DFT results

Q: What does DFT-r2SCAN give for Mg2Ni3Si2 in Pmma, orthorhombic?
A: The bulk elastic modulus is 92 GPa.

Task: estimate the r2SCAN+rVV10 with HSE06 band edges result for Sb_Te in InGeTe3 in R-3, rhombohedral.
Answer: emission FWHM at room temperature for electron capture in charge state 0 0.23 eV